Simulation summary

| Crystal | Theory | Remark | Result |
|---|---|---|---|
| Fe₅₆Nb₁₆Ta₁₂Si₁₆ amorphous alloy | r²SCAN | a learned potential made the glass | harmonic heat capacity (500 K) 0.333 J/(g K); harmonic heat capacity (600 K) 0.337 J/(g K) |
| a-Ge₂₄As₁₀Te₅₈Se₈ | r2SCAN+rVV10 | a learned potential made the glass | harmonic heat capacity (100 K) 0.183 J/(g K); harmonic heat capacity (150 K) 0.208 J/(g K); harmonic heat capacity (200 K) 0.220 J/(g K); harmonic heat capacity (250 K) 0.226 J/(g K); harmonic heat capacity (300 K) 0.229 J/(g K); harmonic heat capacity (400 K) 0.232 J/(g K) |
| amorphous 49.1ZrO₂·13.8La₂O₃·25.2SiO₂·11.9Y₂O₃ | r2SCAN+rVV10 | a learned potential made the glass | harmonic heat capacity (500 K) 0.525 J/(g K); harmonic heat capacity (600 K) 0.544 J/(g K) |
| amorphous Si92O8 at 2.261 g/cm³ | r2SCAN+rVV10 | a learned potential made the glass | harmonic heat capacity (500 K) 0.838 J/(g K); harmonic heat capacity (600 K) 0.861 J/(g K) |